BaVMo2O8 (P-3m1)
functional: r²SCAN+U
magnitude of the V quadrupole coupling constant: 0.753 MHz
frequency of the uppermost V NQR line: 0.161 MHz
EFG tensor eigenvalue V$_{zz}$ for Mo: 5.26 ×10²¹ V/m²
electric field gradient asymmetry η at the molybdenum nucleus: 0.00
magnitude of the Mo quadrupole coupling constant: 2.80 MHz
frequency of the uppermost Mo NQR line: 0.839 MHz

tetragonal SrPdPtGa$_{2}$ (P4/nmm, tetragonal)
functional: r2SCAN
magnitude of the Pd quadrupole coupling constant: 51.8 MHz
frequency of the uppermost Pd NQR line: 15.6 MHz

rhombohedral ScTaMn$_{4}$ (R3m, rhombohedral)
functional: r2SCAN
magnitude of the Ta quadrupole coupling constant: 596 MHz
frequency of the uppermost Ta NQR line: 128 MHz

lecontite (NH$_{4}$NaSO$_{4}$·2H$_{2}$O)
functional: r²SCAN+rVV10
magnitude of the N quadrupole coupling constant: 0.065 MHz
frequency of the uppermost N NQR line: 0.062 MHz
EFG tensor eigenvalue V$_{zz}$ for S: -1.14 ×10²¹ V/m²
electric field gradient asymmetry η at the sulfur nucleus: 0.65
magnitude of the S quadrupole coupling constant: 1.91 MHz
frequency of the uppermost S NQR line: 1.02 MHz

monoclinic C$_{7}$H$_{7}$BN$_{2}$O (P2$_{1}$/c, monoclinic)
functional: r²SCAN+rVV10
magnitude of the O quadrupole coupling constant: 6.27 MHz
frequency of the uppermost O NQR line: 1.83 MHz

tetragonal CaPdGaGe$_{2}$ (I$\bar{4}$m2, tetragonal)
functional: r2SCAN
magnitude of the Pd quadrupole coupling constant: 52.7 MHz
frequency of the uppermost Pd NQR line: 15.8 MHz
EFG tensor eigenvalue V$_{zz}$ for Ga: -3.77 ×10²¹ V/m²
electric field gradient asymmetry η at the gallium nucleus: 0.00
magnitude of the Ga quadrupole coupling constant: 15.6 MHz
frequency of the uppermost Ga NQR line: 7.79 MHz

hexagonal Sr$_{3}$CrN$_{3}$ (P6$_{3}$/m, hexagonal)
functional: r2SCAN
magnitude of the Cr quadrupole coupling constant: 48.0 MHz
frequency of the uppermost Cr NQR line: 24.0 MHz
EFG tensor eigenvalue V$_{zz}$ for N: 3.99 ×10²¹ V/m²
electric field gradient asymmetry η at the nitrogen nucleus: 0.35
magnitude of the N quadrupole coupling constant: 1.97 MHz
frequency of the uppermost N NQR line: 1.65 MHz

monoclinic NbNiTe$_{2}$ (P2$_{1}$/c, monoclinic)
functional: r²SCAN+rVV10
magnitude of the Nb quadrupole coupling constant: 49.0 MHz
frequency of the uppermost Nb NQR line: 8.13 MHz

orthorhombic VCrB (Pnma, orthorhombic)
functional: r2SCAN
magnitude of the Cr quadrupole coupling constant: 8.60 MHz
frequency of the uppermost Cr NQR line: 4.62 MHz
EFG tensor eigenvalue V$_{zz}$ for B: -0.43 ×10²¹ V/m²
electric field gradient asymmetry η at the boron nucleus: 0.02
magnitude of the B quadrupole coupling constant: 0.421 MHz
frequency of the uppermost B NQR line: 0.210 MHz

KLi4Ag3Cl12 (Im-3)
functional: r2SCAN
magnitude of the Cl quadrupole coupling constant: 33.9 MHz
frequency of the uppermost Cl NQR line: 17.3 MHz

orthorhombic EuAl$_{2}$Se$_{2}$S$_{2}$ (Cccm, orthorhombic)
functional: r²SCAN+rVV10
magnitude of the Al quadrupole coupling constant: 4.18 MHz
frequency of the uppermost Al NQR line: 1.24 MHz
EFG tensor eigenvalue V$_{zz}$ for Se: -11.5 ×10²¹ V/m²
electric field gradient asymmetry η at the selenium nucleus: 0.65
EFG tensor eigenvalue V$_{zz}$ for S: -4.64 ×10²¹ V/m²
electric field gradient asymmetry η at the sulfur nucleus: 0.73

orthorhombic Tb$_{2}$Ni$_{2}$Zn (Immm, orthorhombic)
functional: r2SCAN
magnitude of the Zn quadrupole coupling constant: 22.3 MHz
frequency of the uppermost Zn NQR line: 6.28 MHz

trigonal Cs$_{2}$LuScS$_{4}$ (P$\bar{3}$m1, trigonal)
functional: r²SCAN+rVV10
magnitude of the Lu quadrupole coupling constant: 271 MHz
frequency of the uppermost Lu NQR line: 58.1 MHz
EFG tensor eigenvalue V$_{zz}$ for Sc: 1.02 ×10²¹ V/m²
electric field gradient asymmetry η at the scandium nucleus: 0.00
magnitude of the Sc quadrupole coupling constant: 5.44 MHz
frequency of the uppermost Sc NQR line: 1.17 MHz

tetragonal ScMo$_{2}$B$_{2}$ (P4/mbm, tetragonal)
functional: r2SCAN
magnitude of the Mo quadrupole coupling constant: 2.15 MHz
frequency of the uppermost Mo NQR line: 0.606 MHz
EFG tensor eigenvalue V$_{zz}$ for B: -0.09 ×10²¹ V/m²
electric field gradient asymmetry η at the boron nucleus: 0.89
magnitude of the B quadrupole coupling constant: 0.085 MHz
frequency of the uppermost B NQR line: 0.048 MHz

tetragonal Nb$_{4}$CoGe (P4/mcc, tetragonal)
functional: r2SCAN
magnitude of the Co quadrupole coupling constant: 46.6 MHz
frequency of the uppermost Co NQR line: 9.98 MHz
EFG tensor eigenvalue V$_{zz}$ for Ge: 11.4 ×10²¹ V/m²
electric field gradient asymmetry η at the germanium nucleus: 0.00
magnitude of the Ge quadrupole coupling constant: 53.9 MHz
frequency of the uppermost Ge NQR line: 8.98 MHz

rhombohedral CsLaS$_{2}$ (R$\bar{3}$m, rhombohedral)
functional: r²SCAN+rVV10
magnitude of the La quadrupole coupling constant: 32.9 MHz
frequency of the uppermost La NQR line: 7.04 MHz
EFG tensor eigenvalue V$_{zz}$ for S: 0.26 ×10²¹ V/m²
electric field gradient asymmetry η at the sulfur nucleus: 0.00
magnitude of the S quadrupole coupling constant: 0.432 MHz
frequency of the uppermost S NQR line: 0.216 MHz

hexagonal ScZnIn (P6$_{3}$/mmc, hexagonal)
functional: r2SCAN
magnitude of the In quadrupole coupling constant: 231 MHz
frequency of the uppermost In NQR line: 38.4 MHz

tetragonal In$_{2}$Ga$_{2}$Sn (P4/mbm, tetragonal)
functional: r2SCAN
magnitude of the Ga quadrupole coupling constant: 13.8 MHz
frequency of the uppermost Ga NQR line: 6.97 MHz
EFG tensor eigenvalue V$_{zz}$ for Sn: 3.39 ×10²¹ V/m²
electric field gradient asymmetry η at the tin nucleus: 0.00

monoclinic BaSc$_{2}$Ge$_{3}$O$_{10}$ (P2$_{1}$/m, monoclinic)
functional: r2SCAN
magnitude of the Sc quadrupole coupling constant: 17.6 MHz
frequency of the uppermost Sc NQR line: 3.39 MHz

rhombohedral ordered Ba$_{0.25}$Ca$_{0.75}$Br$_{2}$ (R$\bar{3}$m, rhombohedral)
functional: r²SCAN+rVV10
magnitude of the Ca quadrupole coupling constant: 1.63 MHz
frequency of the uppermost Ca NQR line: 0.345 MHz

orthorhombic GdAsTe (Pnma, orthorhombic)
functional: r²SCAN+rVV10
magnitude of the As quadrupole coupling constant: 212 MHz
frequency of the uppermost As NQR line: 108 MHz
EFG tensor eigenvalue V$_{zz}$ for Te: 5.82 ×10²¹ V/m²
electric field gradient asymmetry η at the tellurium nucleus: 0.31

monoclinic TaNb$_{2}$Pd$_{8}$ (C2/m, monoclinic)
functional: r2SCAN
magnitude of the Nb quadrupole coupling constant: 14.7 MHz
frequency of the uppermost Nb NQR line: 2.44 MHz

orthorhombic RbLiNpSe$_{3}$ (Cmcm, orthorhombic)
functional: r²SCAN+rVV10
magnitude of the Li quadrupole coupling constant: 0.044 MHz
frequency of the uppermost Li NQR line: 0.025 MHz

monoclinic BiRuO$_{4}$ (C2/c, monoclinic)
functional: r2SCAN
magnitude of the Ru quadrupole coupling constant: 35.1 MHz
frequency of the uppermost Ru NQR line: 10.4 MHz

monoclinic ScVO$_{4}$ (P2/c, monoclinic)
functional: r2SCAN
magnitude of the V quadrupole coupling constant: 8.21 MHz
frequency of the uppermost V NQR line: 1.75 MHz

monoclinic GeTaTe$_{6}$ (C2/m, monoclinic)
functional: r²SCAN+rVV10
magnitude of the Ta quadrupole coupling constant: 1134 MHz
frequency of the uppermost Ta NQR line: 237 MHz

monoclinic NaTiCl$_{2}$F$_{2}$ (C2/c, monoclinic)
functional: r²SCAN+U
magnitude of the Ti quadrupole coupling constant: 14.8 MHz
frequency of the uppermost Ti NQR line: 3.17 MHz
EFG tensor eigenvalue V$_{zz}$ for Cl: 9.50 ×10²¹ V/m²
electric field gradient asymmetry η at the chlorine nucleus: 0.88
magnitude of the Cl quadrupole coupling constant: 18.8 MHz
frequency of the uppermost Cl NQR line: 10.5 MHz

HfS2 (P63/mmc)
functional: r²SCAN+rVV10
magnitude of the S quadrupole coupling constant: 0.658 MHz
frequency of the uppermost S NQR line: 0.329 MHz

NaNiF3 (Pnma)
functional: r²SCAN+U
magnitude of the Ni quadrupole coupling constant: 0.380 MHz
frequency of the uppermost Ni NQR line: 0.206 MHz

orthorhombic CaMgB$_{14}$ (Imma, orthorhombic)
functional: r2SCAN
magnitude of the Mg quadrupole coupling constant: 16.6 MHz
frequency of the uppermost Mg NQR line: 4.45 MHz

tetragonal SrScPd (P4/nmm, tetragonal)
functional: r2SCAN
magnitude of the Sc quadrupole coupling constant: 9.34 MHz
frequency of the uppermost Sc NQR line: 2.00 MHz
EFG tensor eigenvalue V$_{zz}$ for Pd: -8.24 ×10²¹ V/m²
electric field gradient asymmetry η at the palladium nucleus: 0.00
magnitude of the Pd quadrupole coupling constant: 131 MHz
frequency of the uppermost Pd NQR line: 39.4 MHz

melanothallite (Cu$_{2}$OCl$_{2}$)
functional: r²SCAN+U
magnitude of the O quadrupole coupling constant: 1.66 MHz
frequency of the uppermost O NQR line: 0.465 MHz
EFG tensor eigenvalue V$_{zz}$ for Cl: -12.2 ×10²¹ V/m²
electric field gradient asymmetry η at the chlorine nucleus: 0.10
magnitude of the Cl quadrupole coupling constant: 24.1 MHz
frequency of the uppermost Cl NQR line: 12.1 MHz